AlGa3S4I4 (Cm)
functional: DFT (r2SCAN)
remark: doubtful: it includes the strain energy of another functional's geometry
ΔEf: -0.9 eV per atom

monoclinic SrLaMnNbO6 (No. 7)
functional: r²SCAN+U
ΔEf: -3.2 eV per atom

orthorhombic In5GaAs6 (No. 21)
functional: DFT (PBEsol)
ΔEf: -0.2 eV per atom

PdZn3 (I4/mmm)
functional: DFT (r2SCAN)
ΔEf: -0.4 eV per atom

K2UI2Br4 (C2/m)
functional: r²SCAN+U
ΔEf: -1.7 eV per atom

tetragonal PdNiInSb (No. 99)
functional: hybrid DFT (HSE06)
remark: doubtful: it includes the strain energy of another functional's geometry
ΔEf: -0.3 eV per atom

cubic TaMnCo4 (No. 216)
functional: DFT (r2SCAN)
ΔEf: -0.2 eV per atom

Y1.5Zr4.5FeSb2 (No. 189), chemically disordered alloy
functional: r²SCAN+rVV10
remark: The cell didn't keep the structure that is given, since the atoms of one kind of site moved 0.14 Å together, so its values are those of a distorted form
ΔEf: -0.5 eV per atom

Hg2Cd4SeTe5 (P3m1)
functional: DFT (PBEsol)
ΔEf: -0.3 eV per atom

tetragonal PtAg3 (No. 139)
functional: DFT (PBEsol)
ΔEf: 0.0 eV per atom

monoclinic Rb4CdZnSn2 (No. 12)
functional: DFT (LDA)
ΔEf: -0.2 eV per atom

monoclinic BaSrSc2Te6 (No. 8)
functional: optB88-vdW
ΔEf: -1.3 eV per atom